Compound  Space group  Method  Result
monoclinic La$_2$ZnPtO$_6$  P2$_1$/c  r2SCAN  elastic constant (C46) -5.7 GPa
Pd5Zn  Cmmm  r2SCAN  elastic constant (C11) 202 GPa; elastic constant (C12) 164 GPa; elastic constant (C13) 163 GPa; elastic constant (C22) 214 GPa; elastic constant (C23) 154 GPa; elastic constant (C33) 213 GPa
monoclinic Cu(HSeO$_3$)$_2$  P2$_1$/c  r2SCAN  elastic constant (C44) 32.4 GPa; elastic constant (C55) 14.8 GPa; elastic constant (C66) 21.6 GPa; elastic constant (C15) 14.5 GPa; elastic constant (C25) 11.1 GPa; elastic constant (C35) 8.4 GPa
KC3O5N4H  P-1  r2SCAN  elastic constant (C44) 6.7 GPa; elastic constant (C55) 10.0 GPa; elastic constant (C66) 9.6 GPa; elastic constant (C14) -1.6 GPa; elastic constant (C15) -4.4 GPa; elastic constant (C16) 0.9 GPa
orthorhombic ZrMoAl  Imma  r2SCAN  elastic constant (C44) 92.1 GPa; elastic constant (C55) 80.2 GPa; elastic constant (C66) 70.4 GPa
tetragonal NiCu  I4$_1$/amd  r2SCAN  elastic constant (C11) 238 GPa; elastic constant (C12) 163 GPa; elastic constant (C13) 163 GPa; elastic constant (C33) 241 GPa; elastic constant (C44) 119 GPa; elastic constant (C66) 108 GPa
monoclinic Ga$_3$AlN$_4$  Pm  r2SCAN  elastic constant (C11) 404 GPa; elastic constant (C12) 97.5 GPa; elastic constant (C13) 97.4 GPa; elastic constant (C22) 375 GPa; elastic constant (C23) 135 GPa; elastic constant (C33) 373 GPa
rhombohedral Ti$_4$Co$_3$  R-3  r2SCAN  elastic constant (C11) 238 GPa; elastic constant (C12) 88.9 GPa; elastic constant (C13) 82.8 GPa; elastic constant (C33) 236 GPa; elastic constant (C44) 72.3 GPa; elastic constant (C14) -1.7 GPa
triclinic Gd$_4$Zr$_3$O$_{12}$  P1  r2SCAN  elastic constant (C24) -1.9 GPa; elastic constant (C25) -5.1 GPa; elastic constant (C26) 9.2 GPa; elastic constant (C34) 23.3 GPa; elastic constant (C35) 1.4 GPa; elastic constant (C36) -7.7 GPa
monoclinic Zr$_5$N$_2$  C2/c  r2SCAN  elastic constant (C46) 2.6 GPa
Cu(NH3)2Br  C2/c  r2SCAN+rVV10  elastic constant (C11) 27.4 GPa; elastic constant (C12) 14.5 GPa; elastic constant (C13) 11.0 GPa; elastic constant (C22) 24.4 GPa; elastic constant (C23) 11.5 GPa; elastic constant (C33) 30.2 GPa
triclinic CrTi$_5$(PO$_4$)$_6$  P1  r2SCAN+U  elastic constant (C45) -5.3 GPa; elastic constant (C46) -1.2 GPa; elastic constant (C56) 3.1 GPa
MoCrAs2  Pmc21  r2SCAN  elastic constant (C11) 169 GPa; elastic constant (C12) 60.7 GPa; elastic constant (C13) 76.6 GPa; elastic constant (C22) 202 GPa; elastic constant (C23) 77.5 GPa; elastic constant (C33) 198 GPa
NaCo3(HAsO4)2(AsO4)  C2/c  r2SCAN+U  elastic constant (C46) 7.4 GPa
orthorhombic Ru$_5$PtGa$_6$  Immm  r2SCAN  elastic constant (C11) 365 GPa; elastic constant (C12) 156 GPa; elastic constant (C13) 152 GPa; elastic constant (C22) 354 GPa; elastic constant (C23) 156 GPa; elastic constant (C33) 359 GPa
orthorhombic NbON  Fdd2  r2SCAN  elastic constant (C44) 81.3 GPa; elastic constant (C55) 180 GPa; elastic constant (C66) 137 GPa
tetragonal VCrAl  I4mm  r2SCAN  elastic constant (C11) 225 GPa; elastic constant (C12) 60.7 GPa; elastic constant (C13) 70.0 GPa; elastic constant (C33) 230 GPa; elastic constant (C44) 120 GPa; elastic constant (C66) 127 GPa
rhombohedral CaSeF$_6$  R-3  r2SCAN  elastic constant (C15) -7.3 GPa
orthorhombic Y$_6$GaSi$_2$  Immm  r2SCAN  elastic constant (C11) 110 GPa; elastic constant (C12) 36.8 GPa; elastic constant (C13) 41.1 GPa; elastic constant (C22) 111 GPa; elastic constant (C23) 43.7 GPa; elastic constant (C33) 99.5 GPa
V3SiC  Cmcm  r2SCAN  elastic constant (C11) 364 GPa; elastic constant (C12) 190 GPa; elastic constant (C13) 148 GPa; elastic constant (C22) 298 GPa; elastic constant (C23) 142 GPa; elastic constant (C33) 468 GPa
monoclinic Ba$_3$ScSb$_3$  P2$_1$/c  r2SCAN+rVV10  elastic constant (C11) 53.2 GPa; elastic constant (C12) 22.2 GPa; elastic constant (C13) 21.1 GPa; elastic constant (C22) 44.0 GPa; elastic constant (C23) 21.0 GPa; elastic constant (C33) 52.2 GPa
monoclinic C$_{10}$H$_6$Cu$_2$N$_4$  C2/c  r2SCAN+rVV10  elastic constant (C44) 4.3 GPa; elastic constant (C55) 7.2 GPa; elastic constant (C66) 1.6 GPa; elastic constant (C15) -0.4 GPa; elastic constant (C25) -4.0 GPa; elastic constant (C35) -2.8 GPa
hexagonal Zr$_5$Ge$_3$O  P6$_3$/mcm  r2SCAN  elastic constant (C11) 296 GPa; elastic constant (C12) 103 GPa; elastic constant (C13) 78.1 GPa; elastic constant (C33) 260 GPa; elastic constant (C44) 87.0 GPa
SrIr4B4  P42/n  r2SCAN  elastic constant (C16) 23.3 GPa